| formula | space group | functional | remark | result |
|---|---|---|---|---|
| TlAuF₂ | No. 140 | HSE | - | unit cell volume (16 atoms) 339.0 Å³ |
| ScGa₃Al₂N₆ | No. 8 | PET-OMat-S (machine-learned potential) | - | unit-cell volume 284.0 Å³; number of atoms in the cell 24 |
| Hf₂SnSe₆ | No. 164 | rev-vdW-DF2 | - | unit cell volume 233.6 Å³; number of atoms in the cell 9 |
| Ba₅Au₂Ge₂ | No. 64 | r²SCAN | - | unit cell volume (36 atoms) 1286 Å³ |
| CoSn3O7 | P-1 | r²SCAN | - | unit cell volume (22 atoms) 262.0 Å³ |
| Sc₂Ga₃ | No. 71 | r²SCAN | - | unit cell volume 187.1 Å³; number of formula units Z 2; volume per atom 18.71 Å³ |
| LiNaAlGaS₄ | No. 82 | HSE | - | volume of the conventional unit cell 345.9 Å³; number of formula units Z 2 |
| ordered Hg₀.₂₅Zn₀.₇₅S₀.₇₅Se₀.₂₅ | No. 160 | GGA-PBEsol | - | cell volume (hexagonal axes) 513.1 Å³; number of atoms in the cell 24 |
| Pb₂CdSn₂Te₅ | No. 99 | r²SCAN | - | unit cell volume (Z = 1) 317.4 Å³; volume per atom 31.74 Å³ |
| ordered Ca₃Mg₀.₅Cd₁.₅In | No. 107 | r²SCAN | - | volume of the unit cell (24 atoms) 682.5 Å³ |
| Ti₂GeMo(PO₄)₆ | No. 146 | r²SCAN+U+rVV10 | - | cell volume V (hexagonal axes) 1303 Å³; number of formula units Z 3; volume per atom 12.77 Å³ |
| ScZrRh₂ | No. 225 | PET-OMat-S (machine-learned potential) | - | unit cell volume 278.8 Å³; number of formula units Z 4 |
| CuMnGaS3 | Cm | r²SCAN | - | cell volume V (Z = 2) 234.1 Å³ |
| ordered Ge₁.₅Sn₁.₅N₄ | No. 174 | r²SCAN | - | unit-cell volume 200.6 Å³; number of atoms in the cell 14 |
| ordered Ta₀.₅Nb₀.₅N | No. 123 | PET-MAD-S 1.6 (machine-learned potential) | - | cell volume 42.79 Å³; number of atoms in the cell 4 |
| Hf₄InGaC₂ | No. 187 | r²SCAN | - | cell volume 135.1 Å³; number of formula units Z 1 |
| Nb₃W₃Al₂ | No. 155 | GGA-PBEsol | - | cell volume (hexagonal axes) 385.1 Å³; number of atoms in the cell 24 |
| PdAuAgSn | No. 119 | PET-OMat-S (machine-learned potential) | doubtful: it relaxed to a cell whose proportions differ from the given one's by over 8% | unit cell volume 147.0 Å³; number of atoms in the cell 8 |
| Cs₂KTiF₆ | No. 225 | r²SCAN | - | volume of the conventional unit cell 752.2 Å³; number of atoms in the cell 40 |
| Pb₇Bi₂ | No. 162 | LDA | - | volume of the unit cell 261.1 Å³; number of formula units Z 1 |
| L12 Ni₃Pt | - | PET-OMat-S (machine-learned potential) | - | unit cell volume 48.44 Å³; number of atoms in the cell 4 |
| TiRu₆Ge₃Si₃ | No. 156 | GGA-PBE | - | unit-cell volume (13 atoms) 194.6 Å³; volume per atom 14.97 Å³ |
| FeNi₄Pt | No. 38 | GGA-PBEsol | - | unit cell volume 136.6 Å³; number of atoms in the cell 12; volume per atom 11.38 Å³ |
| Li₃Pd₂ | No. 166 | r²SCAN | - | cell volume (hexagonal axes) 204.1 Å³; number of formula units Z 3 |